In4NiLa in Cmcm, orthorhombic by r2SCAN => E_form -0.49 eV atom⁻¹
NbTiCP in P4/mmm, tetragonal by PBEsol => crystal density 5.896 g/cc, ⟨dNN⟩ 2.329 Å, lattice parameter along the a axis 3.293 Å, c lattice constant 4.773 Å, mean P-site bond distance (CN = 6) 2.348 Å
NbCsN2 in I-42d, tetragonal by r²SCANh => calculated minimum direct energy gap 2.74 eV, crystal density 5.01 g/cc, E_compound − E_competing phases -251 meV atom⁻¹
RuOF3 in Cc, monoclinic by r2SCAN => calculated Eg 0.94 eV
L12 Ni3Ge in Pm-3m, cubic, +0.8% [111] uniaxial strain by MACE-MPA-0 (machine-learned potential) => volume per atom 11.5 Å^3/atom
Sr4SiI4 in C2/m, monoclinic by r²SCAN+rVV10 with independent particles and r²SCAN+rVV10's gap, where absorption reaches 1 per μm (remark: by direct transitions alone, 0.14 eV above the indirect gap) => optical absorption edge taken at α = 1 μm⁻¹ 0.78 eV
Al in Fm-3m, +0.75% biaxial strain in the (001) plane by r2SCAN (remark: doubtful: the k-mesh, or the interpolation on it, may be too coarse) => strain energy 1.204 meV atom⁻¹, average in-plane stress (tensile positive) 1.554 GPa
LiTlS in P4/nmm by r²SCAN+rVV10 => crystal density 6.30 g/cc, cohesive energy Ec 3.28 eV atom⁻¹